1. ZrAuCuSn in F-43m: hybrid DFT (HSE06) unit cell volume (16 atoms) 295.0 Å³, volume per atom 18.43 Å³
2. Ba$_5$Mg in C2/m: DFT-PBEsol unit cell volume (12 atoms) 617.6 Å³
3. Hf$_2$Zr$_2$TiC$_4$N in C2/m: DFT (r2SCAN) unit cell volume (Z = 2) 242.6 Å³
4. AgRbBi2S4 in C2: DFT-PBEsol unit cell volume (16 atoms) 461.1 Å³
5. CsKPF$_6$ in P3m1: DFT-PBEsol (remark: doubtful) unit cell volume (Z = 1) 162.0 Å³
6. Al$_6$Se$_7$ in P2$_1$/m: r²SCAN+rVV10 unit cell volume (26 atoms) 550.6 Å³
7. Ca$_2$ZnN$_2$ in C2/m: PET-OMat-S (machine-learned potential) unit cell volume (Z = 4) 334.0 Å³
8. Rh in Fm-3m: DFT-PBEsol unit cell volume (4 atoms) 54.02 Å³
9. Ba2TiRuO6 in Fm-3m: DFT (r2SCAN) unit cell volume 512.4 Å³, number of formula units Z 4
10. Nb$_3$Ru$_4$Pt in I4/mmm: PET-OMat-S (machine-learned potential) unit cell volume (Z = 2) 253.6 Å³
11. Zr$_3$HfCN$_3$ in P4/mmm: vdW-DF2 unit cell volume (8 atoms) 104.0 Å³
12. B1 LiCl: DFT-PBE unit cell volume 136.5 Å³, number of formula units Z 4
13. TiVB2 in Amm2: DFT-PBEsol unit cell volume 76.67 Å³, number of atoms in the cell 8
14. Cd$_2$SSe in R3m: DFT-PBEsol unit cell volume (hexagonal axes) 315.1 Å³, number of atoms in the cell 12
15. Hf$_6$Pd$_2$CuAl$_3$ in R-3m: DFT (r2SCAN) unit cell volume (hexagonal axes) 1296 Å³, number of atoms in the cell 72
16. zinc blende MgTe: DFT (r2SCAN) unit cell volume 270.5 Å³, number of formula units Z 4, volume per atom 33.81 Å³